Simulation summary

triclinic Zn₄Be₃H₄Te₅ [P1, triclinic]; r2SCANh; volume of the conventional unit cell: 325.0 Å³; number of formula units Z: 1
monoclinic TiSnS₄ [P2/m, monoclinic]; r2SCAN+rVV10; volume of the conventional unit cell: 128.5 Å³; number of formula units Z: 1
SnTiO4 [I41md]; rigid-ion Morse (force field); volume of the conventional unit cell: 269.4 Å³; number of atoms in the cell: 24
tetragonal BaIn₄ [I4/mmm, tetragonal]; DFT-r2SCAN; volume of the conventional unit cell: 302.8 Å³; number of atoms in the cell: 10